Simulation summary

crystal	symmetry	case	theory	Seebeck coefficient at 300 K (doping 1e+18 per cm³) [μV/K]	Seebeck coefficient at 300 K (doping 1e+19 per cm³) [μV/K]	Seebeck coefficient at 300 K (doping 1e+20 per cm³) [μV/K]	Seebeck coefficient at 300 K (doping 1e+21 per cm³) [μV/K]
Ag3RbS2	C2/m	holes	HSE06 with spin–orbit coupling	563	366	180	50
BiF3	Pnma	holes	r2SCAN with spin–orbit coupling	742	544	345	149